Formula  Symmetry  Case  Theory  Remark  Result
monoclinic Al2Mg3O8Si  Cm  +0.5% (010) biaxial strain  DFT-r2SCAN  -  orientationally averaged effective hole mass (harmonic average) 3.460 m_e; strain energy per atom 0.348 meV atom⁻¹; average in-plane stress (tensile positive) 1.451 GPa
tetragonal CoRuSc4  I422  under an applied pressure of 4 GPa  DFT-r2SCAN  -  V/N 18 A^3/atom
P21/c NdPO4(011) on Immm CsS(011)  -  -  r²SCAN+rVV10  -  work of interfacial separation 0.53 J m-2; shortest interatomic distance across the interface 2.90 Å; dipole potential step across the interface 1.19 eV
cubic Ga2H6Sr  Pa-3  -  DFT-HSE06  -  V/N 13 A^3/atom
SrB12H12  P31c  -  DFT-r2SCAN  -  NLO coefficient d_powder 1.89 pm/V; maximum SHG coefficient d for parallel pump and harmonic polarizations 3.51 pm/V; Miller's rule coefficient Δ 0.256 pm/V
CuBS2  I-42d  at 300 K  DFT-r2SCAN  -  50% quantile of the κL-weighted phonon frequency distribution 54 cm⁻¹; 90% quantile of the κL-weighted phonon frequency distribution 101 cm⁻¹
Ag2CrO2  P-3m1  spins up-up-down  TASK  -  mean density of states in a window of roughly ±0.4 eV centred on EF 0.481 states/eV per atom; spin polarisation in the vicinity of the Fermi level 19.83 %; maximum local spin moment 2.865 μB
beta-Ga2O3  C2/m  Be on Ga's site next to Ti on Ga's site  DFT-HSE06  shallow levels aren't counted  lowest stable q -1 e
B7N5P2  I-4m2  at 10 GPa  GFN1-xTB (tight binding)  -  V/N 7 A^3/atom
orthorhombic O4SeZn  Cmcm  CB electrons  r²SCAN with spin–orbit coupling  -  Seebeck coefficient S at room temperature and doping concentration 1e+18 cm⁻³ -374 μV/K; Seebeck coefficient S at room temperature and doping concentration 1e+19 cm⁻³ -186 μV/K; Seebeck coefficient S at room temperature and doping concentration 1e+20 cm⁻³ -55 μV/K
triclinic F6VZn  P-1  -  r²SCAN+U  -  principal EFG component Vzz at the Zn site -1.91 ×10²¹ V/m²; zinc electric field gradient (EFG) asymmetry parameter 0.22; size of the Zn NMR quadrupolar coupling CQ 5.62 MHz; max. NQR freq. (Zn) 1.67 MHz; principal EFG component Vzz at the V site 11.0 ×10²¹ V/m²; vanadium electric field gradient (EFG) asymmetry parameter 0.14
monoclinic O2W(011)  P2_1/c  -  r²SCAN+U  -  surface energy 1.6 J m-2